Task: estimate the r2SCAN result for Cd6PtO8 (space group Fm-3m).
Answer: lattice thermal conductivity along the a axis at 300 K from the Boltzmann transport equation with r2SCAN 5.29 W/(m·K), lattice contribution to the thermal conductivity along b at 300 K (Boltzmann transport, r2SCAN meta-GGA) 5.29 W/(m·K), κ_L along c at 300 K (r2SCAN-BTE) 5.29 W/(m·K), Λ_50 at 300 K (phonon BTE, r2SCAN) 66.1 nm, isotopically pure average lattice thermal conductivity at 300 K (r2SCAN, BTE) 5.32 W/(m·K) and τ_4ph⁻¹/τ_tot⁻¹ for heat-carrying modes (r2SCAN-BTE, T = 300 K) 8.4 %

Q: What does r2SCAN give for Sr₂GaNbO₆ (space group I4/m)?
A: The ε_∞ is 4.40, the ionic dielectric constant is 25.4, the RI is 2.10, the birefringence δ is 0.008, the normal-incidence reflectance below the band gap is 0.125 and the electronic polarizability α_e is 15.5 Å³ per formula unit.

Task: estimate the r2SCAN + SOC result for Sb2Se3 (space group Fdd2) (remark: The undoped crystal's own electrons and holes change the coefficient by 10 μV/K or more up to 10¹⁸ per cm³ at 300 K, up to 10¹⁹ at 600 K and up to 10²⁰ at 900 K, and the second set's often at heavier doping and lower temperature too. Those values, of which some even have their sign reversed, hang on the gap, and on giving electrons and holes the same relaxation time. r2SCAN usually makes a gap too narrow. HSE06 gives these bands a gap of 0.39 eV).
Answer: intrinsic σ/τ along c at 300 K 0.0074 ×10¹⁸ per Ω m s, intrinsic σ/τ along c at 600 K 0.14 ×10¹⁸ per Ω m s and intrinsic σ/τ along c at 900 K 0.55 ×10¹⁸ per Ω m s

Task: estimate the r2SCAN result for the Ti₂NbAlB₈ (0001) surface (space group P6/mmm).
Answer: E_vac − E_F 4.78 eV

Task: estimate the r2SCAN+rVV10 result for KSbBr6 (space group P42/m).
Answer: average Bader charge of K 0.85 e, average Bader charge of Sb 1.83 e and average Bader charge of Br -0.45 e

Q: What does r2SCAN give for Y₄Rh₂InGe₄ (space group C2/m)?
A: The imaginary dielectric function ε_2 (interband only) at 3 eV is 15 and the imaginary dielectric function ε_2 (interband only) at 5 eV is 8.5.

Q: What does r2SCAN+rVV10 with HSE06 band edges give for Ba vacancy in Ba2GeSb4S10 (space group P42/mbc) (in the growth that favours it most)?
A: The defect formation energy E^f for a mid-gap Fermi level is 0.84 eV.

Q: What does r2SCAN give for Ca₂GaSn₂ (space group P4/mbm)?
A: The absorption cross section per unit volume of a small sphere in water from 400 to 700 nm is 14 μm²/μm³ and the absorption cross section per unit volume of a small sphere in water from 700 to 1350 nm is 6.7 μm²/μm³.

Q: What does r2SCAN give for the (100) facet of Ag₃(NO₃)₂(N₃) (space group Cmc2₁) (AgN₃-terminated, with O beneath, from the bulk band edges)?
A: The CBM depth below vacuum is 3.37 eV.

Task: estimate the r2SCAN result for YHf₂Ta₄N₈ (space group P2/m).
Answer: cell volume per atom 12.0 Å³/atom

Q: What does PBEsol give for Li₃TaO₄ (space group Pmn2₁)?
A: The compression modulus is 44 GPa.

Q: What does r2SCAN+rVV10 give for HgGeF₃ (space group P1̄)?
A: The hole band mass in a direction inclined at 3° to [001] is 0.087 m_0, the hole effective mass at 11° from the b axis is 1.2 m_0 and the m_h* normal to the bc plane is 7.3 m_0.

Q: What does r2SCAN give for Nb₆Ir₇Al₁₆ (space group Fm3̄m)?
A: The real part of the dielectric constant at a wavelength of 633 nm is 9.0 and the optical dielectric constant (imaginary part, 633 nm) is 24.

Task: estimate the r2SCAN + SOC result for PrCd₃P₃ (space group P6₃/mmc) (remark: The undoped crystal's own electrons and holes change the coefficient by 10 μV/K or more up to 10¹⁸ per cm³ at 600 K and up to 10¹⁹ at 900 K, and the second set's often at heavier doping and lower temperature too. Those values hang on the gap, and on giving electrons and holes the same relaxation time. r2SCAN usually makes a gap too narrow. In the DFT code and without spin-orbit coupling, HSE06 gives these bands a gap of 0.98 eV).
Answer: intrinsic carrier concentration n_i at T = 300 K 1.5e+14 cm^-3, intrinsic carrier concentration n_i at T = 600 K 2e+17 cm^-3 and intrinsic carrier concentration n_i at T = 900 K 3e+18 cm^-3

Q: What does rVV10 give for C8H24Al2N2 (space group P21/c)?
A: The arithmetic mean of the Voigt and Reuss shear moduli is 4.40 GPa, the Young's modulus (Voigt–Reuss–Hill average) is 11.56 GPa and the Poisson's ratio (Voigt–Reuss–Hill average) is 0.314.

Q: What does r2SCAN give for pseudowollastonite-type BaGeO3 (space group C2/c)?
A: The compression modulus is 63 GPa.